Computed values

Q: What does HSE06+SOC give for the junction between Cd0.25Zn0.75O and ZnO, (0001) orientation, at the in-plane lattice constant of In0.25Ga0.75N (remark: this method failed a lab check: barrier for holes)?
A: The valence band step from ZnO to Cd0.25Zn0.75O is 0.106 eV.